Computed values

At the PET-OMat-S (machine-learned potential) level, CoCu2Al3 (P4/mmm) shows a unit cell volume (6 atoms) of 75.96 Å³ and a volume per atom of 12.66 Å³.
At the DFT (PBE) level, Ga1 In1 N2 (Pmc21, No. 26) shows a cell volume (8 atoms) of 109.8 Å³.